Computed values

crystal  symmetry  method  result
Y2Ir4GaGe3  P-4m2  r2SCAN  Fermi-level density of states g(E_F) in the presence of SOC 0.49 per eV per atom
InCr₂Te₄  Fd3̄m  r²SCAN+rVV10  Fermi-level density of states g(E_F) in the presence of SOC 0.34 per eV per atom
FeNiIr₂  C2/m  r2SCAN  Fermi-level density of states g(E_F) in the presence of SOC 0.91 per eV per atom; SOC-corrected cohesive energy 5.58 eV/atom
PdGe₂Te₄  R3̄m  r²SCAN+rVV10  Fermi-level density of states g(E_F) in the presence of SOC 0.45 per eV per atom
MnRh5Pt2  I4/mmm  r2SCAN  Fermi-level density of states g(E_F) in the presence of SOC 1.16 per eV per atom; SOC-corrected cohesive energy 5.11 eV/atom
La2Ag2SnSi  P3m1  r2SCAN  Fermi-level density of states g(E_F) in the presence of SOC 0.11 per eV per atom
Y₂FeSn₂  C2/m  r2SCAN  Fermi-level density of states g(E_F) in the presence of SOC 0.54 per eV per atom
Sc₆Ru₅Sb  Immm  r2SCAN  Fermi-level density of states g(E_F) in the presence of SOC 0.33 per eV per atom
Ba2ScMg2Bi4  C2/m  r²SCAN+rVV10  Fermi-level density of states g(E_F) in the presence of SOC 0.21 per eV per atom
TaMnCo₄  F4̄3m  r2SCAN  Fermi-level density of states g(E_F) in the presence of SOC 0.86 per eV per atom; SOC-corrected cohesive energy 5.03 eV/atom
LaAuZnAs2  P3m1  r2SCAN  Fermi-level density of states g(E_F) in the presence of SOC 0.03 per eV per atom
TaCo₂B₂  I4/mmm  r2SCAN  Fermi-level density of states g(E_F) in the presence of SOC 0.49 per eV per atom; SOC-corrected cohesive energy 6.33 eV/atom
RbBi₂F₈  C2/m  r2SCAN  Fermi-level density of states g(E_F) in the presence of SOC 0.23 per eV per atom
TiSb₂  I4/mcm  r2SCAN  Fermi-level density of states g(E_F) in the presence of SOC 0.19 per eV per atom
Ni9GaSb2  P4/mmm  r2SCAN  Fermi-level density of states g(E_F) in the presence of SOC 0.38 per eV per atom
ScPt₃Ge₂  C2/m  r2SCAN  Fermi-level density of states g(E_F) in the presence of SOC 0.37 per eV per atom